a-Nb28.57O71.43, Ag_Nb, mean over sites, Fermi level at the valence band's top, against fcc Ag and bcc Nb
functional: r2SCAN meta-GGA
remark: the same calculation in HSE06 failed its lab check; a learned potential made the glass
formation energy of the 0 charge state: 11.33 eV
formation energy of the -1 charge state: 12.42 eV
formation energy of the -2 charge state: 13.50 eV
formation energy of the -3 charge state: 14.81 eV
formation energy of the -4 charge state: 16.49 eV